{"compound": "K2CdSn", "space_group": "Cmcm", "method": "r²SCAN", "density [g/cm³]": 3.39, "cohesive energy [eV/atom]": 1.80}
{"compound": "NdBr2F", "space_group": "P63/mmc", "method": "r²SCAN+rVV10", "density [g/cm³]": 5.25, "energy above competing phases [meV/atom]": -16}
{"compound": "Au2Sn3Sb", "space_group": "R-3", "method": "r²SCAN", "density [g/cm³]": 9.60, "cohesive energy [eV/atom]": 3.25, "states at Fermi level [per eV per atom]": 0.52}
{"compound": "TlAuBr3", "space_group": "C2/m", "method": "r²SCAN+rVV10", "density [g/cm³]": 6.81, "energy above competing phases [meV/atom]": 2, "cohesive energy [eV/atom]": 2.63}
{"compound": "K8Li5Be7AlF30", "space_group": "Pmm2", "method": "r²SCAN+rVV10", "density [g/cm³]": 2.12, "energy above competing phases [meV/atom]": 35, "cohesive energy [eV/atom]": 4.81}
{"compound": "Li2In", "space_group": "Cmcm", "method": "r²SCAN", "density [g/cm³]": 3.84, "energy above competing phases [meV/atom]": -11, "cohesive energy [eV/atom]": 2.21, "states at Fermi level [per eV per atom]": 0.24}
{"compound": "Mn2Co3NiSi2", "space_group": "P42/mcm", "method": "r²SCAN", "density [g/cm³]": 7.52, "energy above competing phases [meV/atom]": 0, "cohesive energy [eV/atom]": 4.82, "states at Fermi level [per eV per atom]": 0.24}
{"compound": "KY2Ti2O5S2", "space_group": "P4/mmm", "method": "r²SCAN", "density [g/cm³]": 3.71, "energy above competing phases [meV/atom]": 47, "cohesive energy [eV/atom]": 6.24, "states at Fermi level [per eV per atom]": 0.21}
{"compound": "La2Pt2Cd", "space_group": "P4/mbm", "method": "r²SCAN", "density [g/cm³]": 10.49, "energy above competing phases [meV/atom]": 1, "cohesive energy [eV/atom]": 5.14, "states at Fermi level [per eV per atom]": 0.67}
{"compound": "Ta2Mo3B4", "space_group": "P-4m2", "system": "no spin", "method": "PBE", "density [g/cm³]": 11.18, "cohesive energy [eV/atom]": 7.28, "states at Fermi level [per eV per atom]": 0.39}
{"compound": "rutile nickel fluoride", "experimental value": "density 4.7 g/cm³ (298 K)", "method": "r²SCAN+U", "density [g/cm³]": 4.81}
{"compound": "YSeF (yttrium fluoroselenide)", "space_group": "P42/mmc", "method": "r²SCAN", "density [g/cm³]": 4.35, "energy above competing phases [meV/atom]": 37, "cohesive energy [eV/atom]": 5.69}
{"compound": "SbAsOSe2", "space_group": "P21/c", "method": "r²SCAN+D4", "density [g/cm³]": 5.50, "energy above competing phases [meV/atom]": 56}
{"compound": "SrMgSiS4", "space_group": "I-4", "method": "r²SCAN+rVV10", "density [g/cm³]": 2.75, "cohesive energy [eV/atom]": 4.52}
{"compound": "Mn2H3", "space_group": "P-3m1", "method": "r²SCAN", "density [g/cm³]": 5.53, "energy above competing phases [meV/atom]": 17, "cohesive energy [eV/atom]": 2.72, "states at Fermi level [per eV per atom]": 0.25}
{"compound": "KCuFe2S4", "space_group": "Pc", "method": "r²SCAN", "density [g/cm³]": 3.31, "cohesive energy [eV/atom]": 3.93}